At the MACE-MPA-0 (machine-learned potential) level, Hf₃ZrO₈ in I4̄2m, no. 121 shows a unit-cell volume of 273.7 Å³ and a number of formula units Z of 2.

According to PBE+U, Li₄MnTeO₆ in C2, no. 5 has a unit cell volume of 241.7 Å³, a number of atoms in the cell of 24 and a volume per atom of 10.07 Å³.

According to LDA, δ-WN in P-6m2 has a unit-cell volume of 19.78 Å³ and a number of formula units Z of 1.

According to PET-MAD-S 1.6 (machine-learned potential), Sc₄Te₃Se in Cmmm, no. 65 has a unit cell volume of 385.8 Å³, a number of formula units Z of 2 and a volume per atom of 24.11 Å³.

According to r2SCAN+rVV10, BaSeF in C2/m has a unit cell volume (Z = 4) of 289.9 Å³.

According to r²SCAN, YInN2 in Pna21 has a unit cell volume of 267.0 Å³ and a number of atoms in the cell of 16.

At the r2SCAN+rVV10 level, LaZn5 in P6/mmm shows a unit cell volume of 105.5 Å³, a number of atoms in the cell of 6 and a volume per atom of 17.58 Å³.

At the r2SCAN+rVV10 level, La₆PtSe₂S₃ in C2/m, no. 12 shows a cell volume of 640.8 Å³, a number of atoms in the cell of 24 and a volume per atom of 26.70 Å³.

According to PBEsol, La4Au3Ga in Pmm2 has a unit cell volume of 213.0 Å³, a number of atoms in the cell of 8 and a volume per atom of 26.62 Å³.

According to PBEsol, antiperovskite Fe₃AlC has a unit cell volume (5 atoms) of 51.17 Å³.

According to PBE, rock-salt KCl has a unit cell volume of 260.0 Å³ and a number of atoms in the cell of 8.

At the PBE level, Cd2ZnSSe2 in I-4m2 shows a unit-cell volume of 316.1 Å³ and a number of formula units Z of 2.